Computed values

According to r2SCAN, Ba₄MnN₄ (P1̄) has an energy separation to the next valence band of the same spin of 0.05 eV.

At the r2SCAN level, ZrO₂ covered by largely disordered BeTi, with 7 O/nm² at the interface (remark: a learned potential made the glass; this method failed its lab check) shows an EWF of 3.501 eV.

According to r2SCAN, Rh₂Ag₃Zn₃ (Pmma) has a volume per atom of 14.9 Å³ per atom.

At the r2SCAN level, Y2CoIr3Ga4 (P-4m2) (remark: metallic, and in good metals electrons carry most of the heat) shows a ratio of bulk modulus to shear modulus of 4.61, a speed of sound (longitudinal) of 4.20 km s⁻¹, a speed of sound (transverse waves) of 1.72 km s⁻¹, a Debye velocity of 1.95 km s⁻¹, a Debye temp. of 224 K and a κL,min of 0.63 W/(m·K).

According to r2SCAN+U, Suzuki-type Li₆CoCl₈ has a per-axis rms displacement of Li atoms from equilibrium at 0 K of 0.106 Å, a per-axis rms displacement of Co atoms from equilibrium at 0 K of 0.049 Å and a per-axis rms displacement of Cl atoms from equilibrium at 0 K of 0.059 Å.

According to r2SCAN, LaTc₄Ge₂ (Cmmm) has a mean Bader effective charge QB of La of 1.55 e, a mean Bader effective charge QB of Tc of -0.04 e and a mean Bader effective charge QB of Ge of -0.69 e.

At the PBEsol+DMFT at 600 K with a fixed double counting, paramagnetic level, BaMgCo₄P₄ (P4/mmm) (double counting: fixed, bands: pbesol, kelvin: 600) shows a theoretical paramagnetic-phase band gap from dynamical mean-field theory of 0.0 eV, a DFT+DMFT mass enhancement factor of 1.38, a DMFT electronic specific heat coefficient per formula unit of 28.6 mJ/(mol K²), a maximum persistent local moment μ_loc (one Cartesian component, paramagnetic DMFT) of 0.23 μ_B and a highest DMFT-calculated instantaneous local moment along the quantization axis of 1.37 μ_B.

At the r2SCAN+rVV10 level, BaSr4Te5 (I4/mmm) (at 300 K) shows an a-axis lattice thermal conductivity of 8.1 W/(m·K), a b-axis lattice thermal conductivity of 8.1 W/(m·K) and a lattice part of the thermal conductivity along c of 4.7 W/(m·K).

At the r2SCAN level, Mo₃Cr₅ (Cmmm) shows a molybdenum 4d density of states at the Fermi energy per eV per molybdenum atom of 0.23 and a chromium 3d density of states at the Fermi energy per eV per chromium atom of 0.23.

According to PBEsol, the (100) surface of NbNiSi (Pnma) (9.3 Å film) has a mean density of states in a window of roughly ±0.2 eV centred on EF of 0.715 states/eV per atom.

According to r2SCAN, CaAuSF (Cmme) has an incompressibility of 73 GPa.

According to r2SCAN, MoAl₄C₃ (P6₃/mmc) (remark: the magnetic order is undecided) has a maximum atomic magnetic moment μ_max of 0.25 μ_B, a saturation magnetization of 0.07 T, a spin polarization ratio at the Fermi energy (absolute value) of 65 % and an energy change from FM to the most stable non-FM ordering of 0.0 meV per magnetic atom.

At the r2SCAN level, SrAgIn4 (Cmcm) shows an interband imaginary permittivity ε″ at 3 eV of 10 and an interband imaginary permittivity ε″ at 5 eV of 2.9.

According to r2SCAN with HSE06 band edges, S on the Cd site in Cd₄OS₃ (Pmn2₁) (2a (0, 0.82, 0.45)) has a charge-state transition level (2+/1+) referenced to the VBM of 0.68 eV, a charge-state transition level (2+/1+) under the CBM of 1.09 eV, a charge-state transition level (1+/0) referenced to the VBM of 0.87 eV and a charge-state transition level (1+/0) under the CBM of 0.90 eV.

According to r2SCAN, VNiRuGa (F-43m) has an interband imaginary permittivity ε″ at 0.5 eV of 37, an interband imaginary permittivity ε″ at 0.75 eV of 46, an interband imaginary permittivity ε″ at 1 eV of 36, an interband imaginary permittivity ε″ at 1.25 eV of 28, an interband imaginary permittivity ε″ at 1.5 eV of 25 and an interband imaginary permittivity ε″ at 2 eV of 24.

At the HSE06 level, ordered CaSb₁.₅As₀.₅P (P1) shows a theoretical minimum direct band gap of 0.741 eV.